Calculated properties

Task: estimate the r²SCAN result for CeNi4PdH7 (F-43m, #216).
Answer: small-sphere absorption in water over the 400–700 nm range 21 μm²/μm³ and small-sphere absorption in water over the 700–1350 nm range 4.9 μm²/μm³

Q: What does HSE06 give for Cs2WBr4Cl2 (C2/m, #12)?
A: The magnitude of the largest W magnetic moment within atomic spheres is 1.21 Bohr magnetons.

Q: What does r²SCAN give for Sc2PdIn8 (P4/mmm)?
A: The plasma frequency is 4.83 eV, the square root of the mean-square Fermi velocity is 7.09 ×10⁵ m/s, the figure of merit ρ_0λ is 15.9 ×10⁻¹⁶ Ω m², the ω_p,min is 3.43 eV, the largest intraband plasma frequency is 5.39 eV and the figure of merit ρλ along the optimal transport axis is 13.1 ×10⁻¹⁶ Ω m².

Task: estimate the r²SCAN+SOC result for Al5P3AsSb (R3m) (remark: doubtful: the gap is so narrow that the bands may be inverted).
Answer: harmonic mean of the directional hole effective masses 0.275 m_e

Q: What does r²SCAN give for Mg2Ni3Sn (R-3m, #166)?
A: The DOS at E_F with SOC is 0.44 per eV per atom.

Q: What does HSE06 give for CoSi2(001) contact on Si0.5Ge0.5(001) with Bi at the Ge or Si site of the interface (1.62×10¹⁴ per cm²) (remark: a lone dopant may differ; an idealized interface; the same calculation in r2SCAN failed its lab check)?
A: The Δφ_Bn, doped minus clean interface is -0.15 eV.

Task: estimate the MS2 result for BaCaAg2Sn2 (C2, #5).
Answer: mean density of states in a window of roughly ±0.4 eV centred on E_F 0.344 states/eV per atom

Task: estimate the r²SCAN result for AlB2O4(OH) (P2_1/c, #14).
Answer: cell volume per atom 7 Å³ per atom

Q: What does r²SCAN+rVV10 shifted to the HSE06 gap give for YInSeS (P-6m2)?
A: The computed offset of the absorption onset above the band gap is 1.27 eV, the energy at which direct absorption first reaches 10 per micrometre is 2.86 eV, the 589 nm absorption coefficient due to k-conserving transitions is 0.00 per μm and the theoretical maximum power conversion efficiency of a 0.5 μm thick solar cell from direct absorption is 5.3 %.

Q: What does r²SCAN give for Co5Si3 (P6_3/mcm, #193)?
A: The formation enthalpy is -0.3 eV/atom.

Task: estimate the HSE06 result for Fe6In2SnPb3 (Imm2, #44) (remark: not the ground state).
Answer: mean density of states in a window of roughly ±0.4 eV centred on E_F 0.344 states/eV per atom, spin polarisation near the Fermi level -13.99 % and maximum local spin moment 3.007 Bohr magnetons

Q: What does r²SCAN+rVV10 shifted to the HSE06 gap give for Rb2As3 (Fmmm, #69)?
A: The real part of the refractive index for E ∥ a at 589 nm is 1.88, the b-axis refractive index at 589 nm is 1.88 and the refractive index for 589 nm light polarised parallel to the c-axis is 1.08.

Task: estimate the GGA-PBEsol result for WIrTiAl (F-43m, #216).
Answer: second-order elastic constant C12 202.3 GPa, second-order elastic constant C44 115.9 GPa, maximum local spin moment 0.300 Bohr magnetons, ν (Hill average) 0.357, longitudinal sound velocity v_l (polycrystalline) 5.031 km/s and S-wave velocity of the polycrystalline material 2.374 km/s

Task: estimate the HSE06 result for Rb2CaCu2Cl6 (C2/m, #12).
Answer: computed E_g (direct) 4.26 eV and computed band gap with SOC 4.16 eV

Q: What does r²SCAN give for BaSnTeO6 (P312) (at 300 K)?
A: The lattice contribution to the thermal conductivity parallel to a is 8.0 W/m·K, the lattice thermal conductivity along [010] is 8.0 W/m·K and the κ_L along c is 4.0 W/m·K.

Q: What does r²SCAN give for R-Nb2O5 (C2/m)?
A: The Raman shift Δν̃ of the most intense peak is 728 cm-1, the area fraction of the most intense Raman line in per cent is 58, the scattering efficiency of the strongest Raman line is 3400 ×10⁻⁹ per cm per sr, the Raman scattering efficiency integrated over the whole spectrum is 5800 ×10⁻⁹ per cm per sr and the mean ε_∞ is 4.71.